Computed values

Compound, Symmetry, Case, Theory, Result, measured
PdPtF5, C2/c, -, r2SCAN, energy above hull 107 meV/atom; cohesive energy 3.38 eV/atom; states at Fermi level 0.12 per eV per atom; unenhanced Sommerfeld coefficient 2.03 mJ/(mol K²); density 5.93 g/cm³; formation energy with spin-orbit coupling -1.362 eV/atom, -
BaAl2Te2Se2, #66, -, r2SCAN+rVV10, vibrational entropy (50 K) 48.3 J/(mol K); vibrational entropy (100 K) 114.1 J/(mol K); vibrational entropy (200 K) 207.2 J/(mol K); vibrational entropy (298 K) 270.2 J/(mol K); vibrational entropy (600 K) 387.1 J/(mol K); vibrational entropy (1000 K) 475.3 J/(mol K), -
Y3Mg2Ru, Cmmm, -, r2SCAN, energy above hull 11 meV/atom; cohesive energy 3.90 eV/atom; states at Fermi level 0.50 per eV per atom; unenhanced Sommerfeld coefficient 7.02 mJ/(mol K²); density 4.63 g/cm³, -
Hf3Zr2VN6, #156, -1% isotropic strain within the (0001) plane, PBEsol+DMFT, electronic heat capacity coefficient γ 17.59 mJ/(mol K²), -
Zr2VC, P-6m2, -, PBEsol+DMFT, electronic heat capacity coefficient γ 14.944 mJ/(mol K²), -
CaMg(TeO3)2, #15, -, r2SCAN, isochoric heat capacity (50 K) 48 J/(mol K); isochoric heat capacity (100 K) 97 J/(mol K); isochoric heat capacity (200 K) 160 J/(mol K); isochoric heat capacity (298 K) 194 J/(mol K); isochoric heat capacity (600 K) 232 J/(mol K); isochoric heat capacity (1000 K) 243 J/(mol K), -
SrIr2Si2, #70, -, r2SCAN, energy above hull 10 meV/atom; cohesive energy 6.03 eV/atom; states at Fermi level 0.25 per eV per atom; unenhanced Sommerfeld coefficient 2.95 mJ/(mol K²); density 9.10 g/cm³; formation energy with spin-orbit coupling -0.939 eV/atom, -
Fe3PtAl4, #47, -, r2SCAN, energy above hull 73 meV/atom; cohesive energy 4.69 eV/atom; states at Fermi level 0.25 per eV per atom; unenhanced Sommerfeld coefficient 4.64 mJ/(mol K²); density 7.48 g/cm³; formation energy with spin-orbit coupling -0.430 eV/atom, -
Ti3Al, #59, -, r2SCAN, energy above hull 13 meV/atom; cohesive energy 4.69 eV/atom; states at Fermi level 0.77 per eV per atom; unenhanced Sommerfeld coefficient 7.24 mJ/(mol K²); density 4.24 g/cm³, Ti3Al (P63/mmc): density = 4.2 g/cm³
Ta5NbC6, #189, -, PBEsol+DMFT, electronic heat capacity coefficient γ 22.84 mJ/(mol K²), -
CsTe2O6, R-3m, -, r2SCAN, isochoric heat capacity (50 K) 41.4 J/(mol K); isochoric heat capacity (100 K) 84.6 J/(mol K); isochoric heat capacity (200 K) 144.9 J/(mol K); isochoric heat capacity (298 K) 177.3 J/(mol K); isochoric heat capacity (600 K) 209.7 J/(mol K); isochoric heat capacity (1000 K) 218.7 J/(mol K), -
Ca6Mg5Al, #71, -, r2SCAN, energy above hull 32 meV/atom; cohesive energy 2.16 eV/atom; states at Fermi level 0.67 per eV per atom; unenhanced Sommerfeld coefficient 19.0 mJ/(mol K²); density 1.78 g/cm³, -
BaCuV2O7, #62, -, r2SCAN, vibrational entropy (50 K) 20 J/(mol K); vibrational entropy (100 K) 69 J/(mol K); vibrational entropy (200 K) 164 J/(mol K); vibrational entropy (298 K) 240 J/(mol K); vibrational entropy (600 K) 400 J/(mol K); vibrational entropy (1000 K) 532 J/(mol K), -
TiNi9Al2, #123, -, r2SCAN, energy above hull 0.0 meV/atom; cohesive energy 4.92 eV/atom; states at Fermi level 0.61 per eV per atom; unenhanced Sommerfeld coefficient 17.4 mJ/(mol K²); density 7.86 g/cm³, -
La5Sc4Ge4, I4/m, -, r2SCAN, energy above hull 60 meV/atom; cohesive energy 4.65 eV/atom; states at Fermi level 0.75 per eV per atom; unenhanced Sommerfeld coefficient 23.0 mJ/(mol K²); density 5.51 g/cm³, -
(100) SrNbIr surface, #129, 4.5 Å thick layer, PBEsol+DMFT, electronic heat capacity coefficient γ 18.177 mJ/(mol K²), -
ScPt3, #221, element: Sc, "a learned potential, harmonic, at constant volume, without any electrons' part, on a structure that the potential relaxed and DFT didn't", harmonic heat capacity at 298 K by a learned potential 94.4 J/(mol K), -
La4CuZn, #123, -, r2SCAN, energy above hull 21 meV/atom; cohesive energy 3.67 eV/atom; states at Fermi level 0.90 per eV per atom; unenhanced Sommerfeld coefficient 12.72 mJ/(mol K²); density 6.41 g/cm³, -
Mg4TiN4, #2, -, r2SCAN, isochoric heat capacity (50 K) 8.1 J/(mol K); isochoric heat capacity (100 K) 46.8 J/(mol K); isochoric heat capacity (200 K) 122.4 J/(mol K); isochoric heat capacity (298 K) 163.8 J/(mol K); isochoric heat capacity (600 K) 206.1 J/(mol K); isochoric heat capacity (1000 K) 216.9 J/(mol K), -
WNi4Ir, #216, -, r2SCAN, energy above hull 62 meV/atom; cohesive energy 5.70 eV/atom; states at Fermi level 0.85 per eV per atom; unenhanced Sommerfeld coefficient 11.94 mJ/(mol K²); density 14.49 g/cm³; formation energy with spin-orbit coupling -0.079 eV/atom, -
La2ZnVO6, P21/c, -, r2SCAN+U, isochoric heat capacity (50 K) 36 J/(mol K); isochoric heat capacity (100 K) 94 J/(mol K); isochoric heat capacity (200 K) 169 J/(mol K); isochoric heat capacity (298 K) 204 J/(mol K); isochoric heat capacity (600 K) 236 J/(mol K); isochoric heat capacity (1000 K) 244 J/(mol K), -
α-Bi2O2(SeO3), -, -, r2SCAN+rVV10, isochoric heat capacity (50 K) 51.2 J/(mol K); isochoric heat capacity (100 K) 92.0 J/(mol K); isochoric heat capacity (200 K) 138.4 J/(mol K); isochoric heat capacity (298 K) 162.4 J/(mol K); isochoric heat capacity (600 K) 188.0 J/(mol K); isochoric heat capacity (1000 K) 195.2 J/(mol K), -
Hf6Nb2WIn3, #65, -, PBEsol+DMFT, electronic heat capacity coefficient γ 19.45 mJ/(mol K²), -
BaPtAl2, #63, -, r2SCAN, energy above hull 0.0 meV/atom; cohesive energy 4.58 eV/atom; states at Fermi level 0.54 per eV per atom; unenhanced Sommerfeld coefficient 5.12 mJ/(mol K²); density 6.55 g/cm³; formation energy with spin-orbit coupling -0.852 eV/atom, -